Calculated properties

crystal, symmetry, method, remark, result
Pt₃NiY₄, "Pm, #6", r²SCAN, -, energy above the hull (EAH) 1 meV/atom; cohesive energy of the solid 5.88 eV/atom; density of states at the Fermi level 0.61 per eV per atom; bare linear specific-heat coefficient γ_b 11.60 mJ/(mol K²); density 9.58 g/cm^3; E_form (SOC) -1.085 eV/atom
Al₂Cu₃Lu, "Cmmm, #65", r²SCAN, -, energy above the hull (EAH) 0.0 meV/atom; cohesive energy of the solid 4.28 eV/atom; density of states at the Fermi level 0.35 per eV per atom; bare linear specific-heat coefficient γ_b 4.98 mJ/(mol K²); density 7.64 g/cm^3
Mn₃CuI₈, "C2/m, #12", r2SCAN+U+rVV10, -, energy above the hull (EAH) 31 meV/atom; density of states at the Fermi level 0.23 per eV per atom; bare linear specific-heat coefficient γ_b 6.6 mJ/(mol K²); density 5.23 g/cm^3; E_form (SOC) -0.634 eV/atom
Al₂MnHf, "P4/mmm, #123", r²SCAN, -, energy above the hull (EAH) 83 meV/atom; cohesive energy of the solid 4.56 eV/atom; density of states at the Fermi level 0.37 per eV per atom; bare linear specific-heat coefficient γ_b 3.48 mJ/(mol K²); density 7.17 g/cm^3; E_form (SOC) -0.365 eV/atom
TaMnS₄, "P2/m, #10", r2SCAN+rVV10, -, energy above the hull (EAH) 31 meV/atom; cohesive energy of the solid 5.00 eV/atom; density of states at the Fermi level 0.29 per eV per atom; bare linear specific-heat coefficient γ_b 4.14 mJ/(mol K²); density 5.04 g/cm^3; E_form (SOC) -0.979 eV/atom
Ga₆ZnAg₂, "C2/m, #12", r²SCAN, -, energy above the hull (EAH) 94 meV/atom; cohesive energy of the solid 2.62 eV/atom; density of states at the Fermi level 0.24 per eV per atom; bare linear specific-heat coefficient γ_b 5.13 mJ/(mol K²); density 7.28 g/cm^3
RuNi, "Pmmn, #59", r²SCAN, -, energy above the hull (EAH) 113 meV/atom; cohesive energy of the solid 5.36 eV/atom; density of states at the Fermi level 0.97 per eV per atom; bare linear specific-heat coefficient γ_b 4.58 mJ/(mol K²); density 10.94 g/cm^3
Al₂Lu₃, "P4₂/mnm, #136", r²SCAN, -, energy above the hull (EAH) 8 meV/atom; cohesive energy of the solid 4.40 eV/atom; density of states at the Fermi level 0.59 per eV per atom; bare linear specific-heat coefficient γ_b 6.90 mJ/(mol K²); density 8.12 g/cm^3
VOs₃K₂O₁₂, "Cm, #8", r²SCAN, -, energy above the hull (EAH) 55 meV/atom; cohesive energy of the solid 5.16 eV/atom; density of states at the Fermi level 0.19 per eV per atom; bare linear specific-heat coefficient γ_b 8.1 mJ/(mol K²); density 5.78 g/cm^3; E_form (SOC) -1.566 eV/atom
ScAu6Si2, P4/mmm, r²SCAN, -, energy above the hull (EAH) 76 meV/atom; cohesive energy of the solid 4.02 eV/atom; density of states at the Fermi level 0.31 per eV per atom; bare linear specific-heat coefficient γ_b 6.48 mJ/(mol K²); density 13.5 g/cm^3; E_form (SOC) -0.266 eV/atom
InPd₂Mg, "P4/mmm, #123", r²SCAN, -, energy above the hull (EAH) 12 meV/atom; cohesive energy of the solid 3.77 eV/atom; density of states at the Fermi level 0.35 per eV per atom; bare linear specific-heat coefficient γ_b 3.36 mJ/(mol K²); density 8.80 g/cm^3
ordered Sr₀.₅Ca₀.₅Cu, "R3m, #160", r2SCAN+rVV10, -, energy above the hull (EAH) 13 meV/atom; cohesive energy of the solid 3.16 eV/atom; density of states at the Fermi level 0.52 per eV per atom; bare linear specific-heat coefficient γ_b 2.44 mJ/(mol K²); density 3.74 g/cm^3
CuTi2Te4, Fd-3m, r2SCAN+rVV10, -, energy above the hull (EAH) 41 meV/atom; cohesive energy of the solid 4.10 eV/atom; density of states at the Fermi level 0.50 per eV per atom; bare linear specific-heat coefficient γ_b 8.19 mJ/(mol K²); density 6.16 g/cm^3; E_form (SOC) -0.664 eV/atom
Ga₁₂PtTb₄, "Im3̄m, #229", r²SCAN, 4f levels left out, energy above the hull (EAH) 0.0 meV/atom; density of states at the Fermi level 0.19 per eV per atom; bare linear specific-heat coefficient γ_b 7.7 mJ/(mol K²); density 8.80 g/cm^3; E_form (SOC) -0.686 eV/atom
Hf4GaPN2, P-6m2, r²SCAN, -, energy above the hull (EAH) 96 meV/atom; cohesive energy of the solid 6.53 eV/atom; density of states at the Fermi level 0.30 per eV per atom; bare linear specific-heat coefficient γ_b 5.60 mJ/(mol K²); density 11.66 g/cm^3; E_form (SOC) -1.371 eV/atom
IrRhCr, "I4mm, #107", r²SCAN, -, energy above the hull (EAH) 57 meV/atom; cohesive energy of the solid 5.50 eV/atom; density of states at the Fermi level 0.85 per eV per atom; bare linear specific-heat coefficient γ_b 6.00 mJ/(mol K²); density 14.08 g/cm^3; E_form (SOC) -0.155 eV/atom
ScZrCoRu, P4mm, r²SCAN, -, energy above the hull (EAH) 13 meV/atom; cohesive energy of the solid 5.70 eV/atom; density of states at the Fermi level 0.36 per eV per atom; bare linear specific-heat coefficient γ_b 3.36 mJ/(mol K²); density 7.45 g/cm^3
La3Zn2Ge4, C2/m, r²SCAN, -, energy above the hull (EAH) 53 meV/atom; cohesive energy of the solid 4.12 eV/atom; density of states at the Fermi level 0.33 per eV per atom; bare linear specific-heat coefficient γ_b 7.11 mJ/(mol K²); density 6.76 g/cm^3
Cu₃OF₅, "P2₁, #4", r²SCAN, -, energy above the hull (EAH) 77 meV/atom; cohesive energy of the solid 3.64 eV/atom; density of states at the Fermi level 0.13 per eV per atom; bare linear specific-heat coefficient γ_b 2.79 mJ/(mol K²); density 5.18 g/cm^3
FeCrSi₂, "P2₁, #4", r²SCAN, -, energy above the hull (EAH) 47 meV/atom; cohesive energy of the solid 4.58 eV/atom; density of states at the Fermi level 0.23 per eV per atom; bare linear specific-heat coefficient γ_b 2.20 mJ/(mol K²); density 5.87 g/cm^3
Rh₂MgGe₂, "I4/mmm, #139", r²SCAN, -, energy above the hull (EAH) 76 meV/atom; cohesive energy of the solid 4.58 eV/atom; density of states at the Fermi level 0.34 per eV per atom; bare linear specific-heat coefficient γ_b 4.05 mJ/(mol K²); density 7.39 g/cm^3
AuNi₂La₂, "Cmmm, #65", r²SCAN, -, energy above the hull (EAH) 10 meV/atom; cohesive energy of the solid 4.64 eV/atom; density of states at the Fermi level 0.75 per eV per atom; bare linear specific-heat coefficient γ_b 8.85 mJ/(mol K²); density 9.17 g/cm^3; E_form (SOC) -0.528 eV/atom
Sn₃Y₅Ge, "P6₃/mcm, #193", r²SCAN, -, energy above the hull (EAH) 13 meV/atom; cohesive energy of the solid 4.71 eV/atom; density of states at the Fermi level 0.49 per eV per atom; bare linear specific-heat coefficient γ_b 10.35 mJ/(mol K²); density 6.02 g/cm^3; E_form (SOC) -0.909 eV/atom
ordered NiIn₀.₅Al₀.₅, "P4/mmm, #123", r²SCAN, -, energy above the hull (EAH) 67 meV/atom; cohesive energy of the solid 4.21 eV/atom; density of states at the Fermi level 0.43 per eV per atom; bare linear specific-heat coefficient γ_b 2.04 mJ/(mol K²); density 8.01 g/cm^3